Simulation summary

PrPdPb (P-62m) by r²SCAN => 6p orbital population per Pb atom (occupied states) 2.7, barycentre of the filled part of the Pb 6p band referenced to the Fermi energy -2.47 eV